DFT results

## Ca2Ag3Au [No. 8]
DFT (r2SCAN) results
imaginary part of the interband dielectric function at 0.5 eV: 68
imaginary part of the interband dielectric function at 0.75 eV: 32
imaginary part of the interband dielectric function at 1 eV: 16
imaginary part of the interband dielectric function at 1.25 eV: 16
imaginary part of the interband dielectric function at 1.5 eV: 16
imaginary part of the interband dielectric function at 2 eV: 16

## Sr2RhAu3In4 [P-4m2]
DFT (r2SCAN) results
imaginary part of the interband dielectric function at 0.5 eV: 67
imaginary part of the interband dielectric function at 0.75 eV: 52
imaginary part of the interband dielectric function at 1 eV: 40
imaginary part of the interband dielectric function at 1.25 eV: 24
imaginary part of the interband dielectric function at 1.5 eV: 20
imaginary part of the interband dielectric function at 2 eV: 13

## Ag3Ga2Al2 [No. 12]
DFT (r2SCAN) results
imaginary part of the interband dielectric function at 3 eV: 14
imaginary part of the interband dielectric function at 5 eV: 3.5

## CrRu2Zn [P4/mmm]
DFT (r2SCAN) results
imaginary part of the interband dielectric function at 0.5 eV: 47
imaginary part of the interband dielectric function at 0.75 eV: 33
imaginary part of the interband dielectric function at 1 eV: 35
imaginary part of the interband dielectric function at 1.25 eV: 41
imaginary part of the interband dielectric function at 1.5 eV: 49
imaginary part of the interband dielectric function at 2 eV: 38